First-principles data

We ran DFT-r2SCAN on amorphous Cu69Hf31 (remark: a learned potential made the glass; not converged) and found that its thermopower at 300 K is 1.5 μV/K.